According to SevenNet-0+D3(BJ) (machine-learned potential), CaTiF<sub>5</sub> [C2/c, monoclinic] has a unit cell volume (28 atoms) of 422.7 Å³.

At the BEEF-vdW level, HoTeH [P-6m2, hexagonal] (remark: not the ground state) shows a cell volume (3 atoms) of 61.15 Å³ and a volume per atom of 20.38 Å³.

At the PBEsol level, NaPd2Sb [Fm-3m] shows a unit cell volume (Z = 4) of 271.4 Å³ and a volume per atom of 16.96 Å³.

According to PBE, CuPt-ordered Ga<sub>0.5</sub>Al<sub>0.5</sub>As has a cell volume (hexagonal axes, 12 atoms) of 285.4 Å³ and a volume per atom of 23.79 Å³.

At the r2SCAN+U level, NaMg5Ni2O8 [Immm] shows a cell volume V of 299.2 Å³, a number of formula units Z of 2 and a volume per atom of 9.350 Å³.

According to r2SCAN, KLi<sub>3</sub>I<sub>4</sub> [I-42m, tetragonal] has a cell volume V of 562.4 Å³ and a number of formula units Z of 2.

According to r2SCAN+rVV10, SrLa<sub>4</sub>Bi<sub>5</sub> [Immm, orthorhombic] has a volume of the conventional unit cell (20 atoms) of 736.6 Å³.

According to rVV10, PbCdSn<sub>2</sub>S<sub>4</sub> [Pm, monoclinic] has a volume of the unit cell of 202.3 Å³, a number of atoms in the cell of 8 and a volume per atom of 25.28 Å³.

At the LC-ωPBE level, Ba2ScFeO6 [Fm-3m] (remark: not the ground state) shows a unit-cell volume (40 atoms) of 499.3 Å³.

According to PBEsol, LiCoAs [P4/nmm, tetragonal] has a volume of the unit cell (6 atoms) of 82.72 Å³ and a volume per atom of 13.79 Å³.

At the r2SCAN level, Ti4ZnC2 [Cmcm] shows a cell volume (28 atoms) of 362.0 Å³.

At the PBEsol level, Ca<sub>2</sub>SbI [R-3m, rhombohedral] shows a conventional cell volume (hexagonal axes, Z = 3) of 401.2 Å³.

At the rigid-ion Morse (force field) level, Ba<sub>2</sub>Sr<sub>3</sub>CaO<sub>6</sub> [C2/m, monoclinic] shows a unit-cell volume (Z = 2) of 423.2 Å³.

According to HSEsol, otavite (cadmium carbonate) has a unit-cell volume (hexagonal axes) of 336.3 Å³ and a number of atoms in the cell of 30.

According to SevenNet-0 (machine-learned potential), YGaPb [P-62m, hexagonal] has a unit cell volume of 226.1 Å³ and a number of formula units Z of 3.

According to PBEsol, InGaAl2O6 [Cm] has a unit cell volume (20 atoms) of 219.0 Å³.